scheelite-type KRuO4 / r2SCAN, harmonic, at constant volume / harmonic vibrational heat capacity at 298 K calculated with r2SCAN 117.6 J/(mol K)
Ce2Pt2Pb (P4/mbm) / r²SCAN / convex hull distance ΔE_hull 0.0 meV atom⁻¹ / E_coh per atom 5.52 eV/atom / electronic density of states at the Fermi level N(EF) 0.94 per eV per atom / unrenormalized Sommerfeld coefficient γ0 11.10 mJ/(mol K²) / crystal density 12.1 g/cm³ / E_form (SOC) -1.063 eV/atom